## HgF2(110) on top of GaP(110)
r2SCAN+rVV10 results
W_sep: 2.05 J m-2
shortest film–substrate distance: 1.84 angstrom

## Ti5Si3(10-10) on top of YN(100)
r2SCAN+rVV10 results
remark: this method failed a lab check: work of separation
W_sep: 2.76 J m-2

## P4mm BaTiO3(110) on Amm2 KNbO3(010), fit 2
r2SCAN+rVV10 results
W_sep: 2.61 J m-2
shortest film–substrate distance: 2.02 angstrom
interface dipole Δ: -0.389 eV

## CoSi2(110) on top of InAs(110)
r2SCAN+rVV10 results
remark: this method failed a lab check: work of separation
W_sep: 1.34 J m-2

## cubic CdS(110) on top of Sr3SiO(100)
r2SCAN+rVV10 results
W_sep: 1.49 J m-2
shortest film–substrate distance: 2.49 angstrom
interface dipole Δ: 2.91 eV

## AgInO2(11-20) on top of WS2(0001)
r2SCAN+rVV10 results
W_sep: 0.48 J m-2
shortest film–substrate distance: 2.84 angstrom
interface dipole Δ: 0.23 eV

## Pm-3m HoRh(110) on P42/mnm ZnF2(110)
r2SCAN+rVV10 results
remark: this method failed a lab check: work of separation
W_sep: 1.74 J m-2

## RbBr(100) on top of FeSi(100)
r2SCAN+rVV10 results
W_sep: 0.426 J m-2
shortest film–substrate distance: 2.60 angstrom
interface dipole Δ: -1.97 eV

## Pm-3m BaNbO3(110) on Pmc21 AlInN2(100) [wurtzite (11-20)]
r2SCAN+rVV10 results
remark: this method failed a lab check: work of separation
W_sep: 1.90 J m-2

## Zn(0001) on top of HfPdSn(110)
r2SCAN+rVV10 results
remark: this method failed a lab check: work of separation
W_sep: 1.99 J m-2

## R-3m Pt2Te3(0001) on Ia-3 Lu2O3(110)
r2SCAN+rVV10 results
remark: this method failed a lab check: work of separation
W_sep: 0.509 J m-2

## MgAu(110) on top of Sn(100)
r2SCAN+rVV10 results
W_sep: 1.31 J m-2
shortest film–substrate distance: 2.76 angstrom
ΔΦ (MgAu relative to Sn): -0.03 eV

## MoSe2(0001) on top of Cu3TaSe4(110)
r2SCAN+rVV10 results
W_sep: 0.36 J m-2
shortest film–substrate distance: 2.36 angstrom
interface dipole Δ: -0.41 eV

## Sc(0001) bonded to Hf-terminated HfB2(0001)
r2SCAN+rVV10 results
W_sep: 3.62 J m-2
Wad (capped at 2γ_metal): 3.00 J m-2
contact angle (CA): 0 degrees
separation between the metal and substrate slabs: 2.76 angstrom

## Ca2SiO4(100) on top of Ba3As14(010)
r2SCAN+rVV10 results
W_sep: 0.82 J m-2
shortest film–substrate distance: 2.63 angstrom
interface dipole Δ: -3.06 eV

## bilayer MnBi2Te4
r2SCAN+rVV10 results
remark: this method failed a lab check: work of separation
work of separation W_sep: 0.303 J m-2

## ScSe(100) on top of Ca2GeO4(010)
r2SCAN+rVV10 results
remark: this method failed a lab check: work of separation
W_sep: 0.998 J m-2

## AlTi4N3(0001) on top of ZnSe(111)A
r2SCAN+rVV10 results
remark: this method failed a lab check: work of separation
W_sep: 2.36 J m-2

## CsN3(112) on top of InP(100)
r2SCAN+rVV10 results
W_sep: 0.524 J m-2
shortest film–substrate distance: 2.41 angstrom
interface dipole Δ: -1.66 eV

## R3c LiTaO3(11-20) on Fm-3m CaO(100)
r2SCAN+rVV10 results
W_sep: 1.06 J m-2
shortest film–substrate distance: 1.85 angstrom
interface dipole Δ: 1.44 eV

## I4/mmm In(110) on Pnma TiSi(110), fit 3
r2SCAN+rVV10 results
W_sep: 1.68 J m-2
shortest film–substrate distance: 2.76 angstrom
ΔΦ (In relative to TiSi): -0.257 eV

## cubic C(111) on top of Rb2TeCl6(111), fit 3
r2SCAN+rVV10 results
W_sep: 0.258 J m-2
shortest film–substrate distance: 3.32 angstrom
interface dipole Δ: -0.147 eV

## ZrTe(10-11) on top of Pt(111)
r2SCAN+rVV10 results
W_sep: 3.83 J m-2
shortest film–substrate distance: 2.53 angstrom
ΔΦ (ZrTe relative to Pt): -2.65 eV

## Pd(001) bonded to La2SiO5(−101)
r2SCAN+rVV10 results
remark: this method failed a lab check: a work of adhesion's change between two substrates
W_sep: 1.18 J m-2
Wad (capped at 2γ_metal): 1.18 J m-2
contact angle (CA): 116 degrees

## I4/mcm W5Si3(110) on Pm-3m LaMg(110)
r2SCAN+rVV10 results
W_sep: 2.92 J m-2
shortest film–substrate distance: 2.70 angstrom
ΔΦ (W5Si3 relative to LaMg): 1.38 eV

## In(101) bonded to Sn-terminated Zr2SnC(0001)
r2SCAN+rVV10 results
W_sep: 1.42 J m-2
Wad (capped at 2γ_metal): 1.03 J m-2
contact angle (CA): 0 degrees
separation between the metal and substrate slabs: 2.94 angstrom

## Fm-3m Pt(100) on Pm-3m YAg(110), fit 4
r2SCAN+rVV10 results
W_sep: 4.58 J m-2
shortest film–substrate distance: 2.59 angstrom
ΔΦ (Pt relative to YAg): 2.44 eV

## ferroelectric orthorhombic HfO2(100) on top of AlF3(01-12)
r2SCAN+rVV10 results
W_sep: 1.83 J m-2
shortest film–substrate distance: 1.83 angstrom
interface dipole Δ: -1.59 eV

## ThN(100) on top of PaN(100)
r2SCAN+rVV10 results
W_sep: 3.57 J m-2
shortest film–substrate distance: 2.47 angstrom
ΔΦ (ThN relative to PaN): 0.164 eV

## Pm-3m LuPd(110) on Cmcm YGe(111)
r2SCAN+rVV10 results
W_sep: 2.20 J m-2
shortest film–substrate distance: 2.82 angstrom
ΔΦ (LuPd relative to YGe): -0.30 eV

## ZnGa2Se4(001) on top of RbAgO(110)
r2SCAN+rVV10 results
W_sep: 0.87 J m-2
shortest film–substrate distance: 1.82 angstrom
interface dipole Δ: 2.82 eV

## Ibam Na3AgO2(110) on I-42m Cu2CdSiTe4(001)
r2SCAN+rVV10 results
W_sep: 0.711 J m-2
shortest film–substrate distance: 1.86 angstrom
interface dipole Δ: -1.90 eV